Computed values

Rb3Pu(PO4)2 in C2/m, No. 12 by r2SCAN => site moments (Pu) 4.44 μB
NbV2Sn in Ama2 by r2SCAN => site moments (Nb) -0.19 μB
Y2ScFe9 in R-3m, No. 166 by r2SCAN => site moments (Y) -0.50 μB, site moments (Sc) -0.61 μB
Rb3CmO4 in P2/c, No. 13 by r2SCAN => site moments (Cm) 5.07 μB
K2Np2PuS6 in C2/m by r²SCAN+rVV10 => site moments (Np) 3.43 μB, site moments (Pu) 4.48 μB
Cs3RbCd2F9 in P-3m1, No. 164 by r2SCAN => site moments (Cd) 0.11 μB
RbReCl6 in C2/c, No. 15 by r²SCAN+rVV10 => site moments (Re) 1.25 μB
WNi4Cu in C2/m, No. 12 by r2SCAN => site moments (W) 0.04 μB
Cr(Se2O5)(SeO4) in Cc by r2SCAN => site moments (Cr) 1.66 μB
Na2CaPaF8 in I-4m2 by r2SCAN => site moments (Pa) 0.83 μB
FeNi7Pd2 in P2/m, No. 10 by r2SCAN => site moments (Fe) 3.17 μB, site moments (Pd) 0.22 μB
Cu2CoSn3S8 in R-3m, No. 166 by r2SCAN => site moments (Cu) -0.03 μB, site moments (Co) 1.20 μB
Rb2AgCeBr6 in P2_1/c, No. 14 by r²SCAN+U => site moments (Ce) 1.01 μB
Rb2NiCl7 in C2/c by r²SCAN+U+rVV10 => site moments (Ni) 1.12 μB
Hf2RuGa2 in P4/mbm by r2SCAN => site moments (Ru) 0.34 μB
Rb3VF6 in P-1, No. 2 by r²SCAN+U => site moments (V) 1.54 μB
MoMnFe2 in F-43m, No. 216 by r2SCAN => site moments (Mo) -0.76 μB, site moments (Mn) 2.27 μB
K6NpO6 in R-3 by r2SCAN => site moments (Np) 1.06 μB, site moments (O) -0.05 μB
TiNi7 in Fm-3m by r2SCAN => site moments (Ti) -0.14 μB
ordered ScMgIn0.5Ga0.5 in P-6m2, No. 187 by r2SCAN => site moments (Sc) 0.07 μB
Sr2CdUS5 in Cmc2_1, No. 36 by r²SCAN+rVV10 => site moments (U) 1.89 μB
Ni3Rh2 in R-3m, No. 166 by r2SCAN => site moments (Rh) 0.61 μB
MnCo5Ga4 in P4/mmm by r2SCAN => site moments (Mn) 3.30 μB
Sr2MnCrO6 in P4/mmm, No. 123 by r²SCAN+U => site moments (Mn) 2.47 μB, site moments (Cr) -1.76 μB
RbHgPuCl6 in P-31c, No. 163 by r²SCAN+U => site moments (Pu) 4.72 μB
SrGdSi4N7 in P6_3mc, No. 186 by r2SCAN => site moments (Gd) 6.85 μB
CeS2 in P21/c by r2SCAN => site moments (Ce) 0.97 μB
Ba2CaCuMn2F14 in C2/c by r²SCAN+U => site moments (Cu) -0.79 μB, site moments (Mn) 3.25 μB
Sr2NiPuO6 in P2_1/c, No. 14 by r²SCAN+U => site moments (Ni) 1.61 μB, site moments (Pu) 2.32 μB
RbCr2PaO8 in C2/m, No. 12 by r2SCAN => site moments (Cr) 0.70 μB, site moments (Pa) 0.08 μB
Ag3TiBr2F6 in C2/m by r2SCAN => site moments (Br) 0.12 μB
Ta6MnGa in Pm-3, No. 200 by r2SCAN => site moments (Ta) -0.19 μB, site moments (Mn) 3.00 μB